Computed values

Crystal	Space group	Theory	Worst-axis resistivity scaling figure of merit ρ_0 × λ [×10⁻¹⁶ Ω m²]
Ni₃MnSe₆	R3, rhombohedral	DFT-r2SCAN	53.1